Formula & Space group & Case & Theory & Remark & Result & experiment \\
\hline
V$_{6}$Ti$_{4}$RbCsO$_{24}$ & R$\bar{3}$, no. 148 & temperature: 300 & r²SCAN+U & - & lattice thermal conductivity in its best direction at 300 K by the Boltzmann equation in r2SCAN+U 1.49 W/(m K); mean lattice thermal conductivity with one isotope of each element at 300 K by the Boltzmann equation in r2SCAN+U 1.44 W/(m K); share of the heat-carrying phonons' scattering that is by four-phonon collisions at 300 K by the Boltzmann equation in r2SCAN+U 22.5 %; free path beyond which half of the heat is carried at 300 K by the Boltzmann equation in r2SCAN+U 1.4 nm; lattice thermal conductivity along a at 300 K by the Boltzmann equation in r2SCAN+U 1.41 W/(m K); lattice thermal conductivity along b at 300 K by the Boltzmann equation in r2SCAN+U 1.41 W/(m K) & - \\
Al$_{8}$NiCu$_{3}$ & Pm$\bar{3}$m, no. 221 & - & DFT-LDA & - & formation energy -0.29 eV/atom & - \\
SnHf$_{3}$O$_{8}$ & P2, no. 3 & - & r²SCAN & - & band edge's slope at 300 K (conduction edge at a fixed lattice) -0.19 meV/K; band edge's zero point shift (conduction edge at a fixed lattice) -215 meV; band edge's shift at 300 K (conduction edge at a fixed lattice) -241 meV & - \\
C$_{9}$H$_{19}$O$_{5}$P & P$\bar{1}$, no. 2 & - & r²SCAN+rVV10 shifted to the HSE06 gap & - & refractive index at 589 nm (at 57° from c) 1.63; refractive index at 589 nm (at 33° from b) 1.64; refractive index at 589 nm (at 22° from a) 1.65 & - \\
SnCdPt & R$\bar{3}$m, no. 166 & - & HSE & - & theoretical band gap 0.00 eV & - \\
Sc$_{2}$P$_{3}$N$_{7}$ & P$\bar{4}$2$_{1}$m, no. 113 & for T = 300 K & r²SCAN & - & median free path (heat carriers) 55 nm; median speed (heat carriers) 5.7 km/s; median lifetime (heat carriers) 11 ps & - \\
ScSrF$_{5}$ & Immm, no. 71 & - & GGA-PBEsol & - & volume 17.3 Å³/atom & - \\
Ga$_{2}$MgSiAs$_{4}$ & I$\bar{4}$2m, no. 121 & phosphorus atom occupying a silicon lattice site (PSi), optimal growth conditions for forming the defect & r²SCAN with HSE06 band edges & - & formation energy with Fermi level at valence band top (charge +1) 0.33 eV; formation energy with Fermi level at valence band top (charge 0) 1.76 eV; formation energy with Fermi level at valence band top (charge -1) 3.21 eV; formation energy with Fermi level at valence band top (charge -2) 5.41 eV & - \\
VMgP$_{2}$O$_{7}$ & P$\bar{1}$, no. 2 & - & r²SCAN+U & - & electron density of states mass 0.61 m_e; effective density of conduction states at 300 K 1.2e+19 per cm³; distance to the next conduction band of its spin 0.27 eV; hole density of states mass 23 m_e; effective density of valence states at 300 K 2.9e+21 per cm³; distance to the next valence band of its spin 0.02 eV & - \\
zinc-blende CdSe & F-43m & -3% biaxial strain in the (110) plane, other dimensions held & PET-OMat-S (machine-learned potential) & - & lowest optical phonon at the zone centre (negative if imaginary) 172.9 cm⁻¹ & - \\
tetragonal AgInSe$_{2}$(101) covered by fcc Pt(111) & - & - & r²SCAN+rVV10 & this method failed a lab check: work of separation & work of separation 1.88 J/m² & - \\
VNa$_{2}$As$_{2}$ & Ibam, no. 72 & - & r²SCAN & - & magnetic moment 0.00 μB/atom & - \\
Ni$_{5}$SrP$_{2}$ & Immm, no. 71 & - & r²SCAN & the magnetic order is undecided & magnetic moment 0.05 μB/atom & - \\
Bi$_{5}$Ca$_{8}$S & I$\bar{4}$, no. 82 & - & r²SCAN+rVV10 & - & states at the Fermi level per eV per atom of its element (Ca 3d) 0.21; states at the Fermi level per eV per atom of its element (Bi 6s) 0.003; states at the Fermi level per eV per atom of its element (Bi 6p) 0.86; states at the Fermi level per eV per atom of its element (S 3p) 0.049 & - \\
NiV2O6 & C2/m & - & r²SCAN+U & - & energy above hull 11 meV/atom; density 4.29 g/cm³ & - \\
HoPtAu & P-62m & - & r²SCAN & - & shear modulus 29 GPa; Young's modulus 82 GPa & - \\
fcc Rh(111) covered by cubic ScPt$_{3}$(111) & - & - & r²SCAN+rVV10 & - & work of separation 4.56 J/m²; shortest distance across 2.74 Å; contact potential -0.25 eV & - \\
In$_{3}$Cu$_{2}$Sr$_{3}$ & C2/m, no. 12 & - & r²SCAN & - & mean Bader basin volume (Sr) 21.7 Å³; mean Bader basin volume (Cu) 21.6 Å³; mean Bader basin volume (In) 38.8 Å³ & - \\
MnEuCsO$_{3}$ & Cmcm, no. 63 & - & r²SCAN+U shifted to the HSE06 gap & - & refractive index at 589 nm (along a) 1.18; refractive index at 589 nm (along b) 1.68; refractive index at 589 nm (along c) 0.34 & - \\
PrCuS2 & P21/c & - & r²SCAN & 4f levels left out & energy above hull 0.0 meV/atom; density 5.49 g/cm³ & - \\
Mn2AuGe & P4/mmm & - & MS-B86bl & - & volume 15.9 Å³/atom & - \\
CuGe$_{2}$P$_{3}$ & Cc, no. 9 & - & r²SCAN+rVV10 & - & theoretical least direct gap 0.64 eV; theoretical band gap with spin-orbit coupling 0.19 eV & CuGe2P3 (E1, F-43m): optical gap = 0.9 eV (powder, 300 K, diffuse reflection); CuGe2P3 (phase not stated): band gap = 0.9 eV (298 K) \\
Pb3Cd2Sn3S8 & Cm & - & PET-OMAD-S (machine-learned potential) & - & bulk modulus 61 GPa & - \\
CoOF & Pmn2$_{1}$, no. 31 & - & HSE & - & mean altermagnetic splitting in HSE06 0.0673 eV & - \\